Computed values

Formula, Theory, log10(direct Auger coefficient C_n) [cm⁶/s], log10(direct Auger coefficient C_p) [cm⁶/s], "min(ΔE_ΓX, ΔE_ΓL) [eV]"
In4As3P with +0.5% applied strain, VASP (mBJ), -28.70, -28.07, 0.943
Ga3InSb4 with −2% applied strain, "VASP (HSE06, coarse mesh)", -28.95, -27.16, 0.239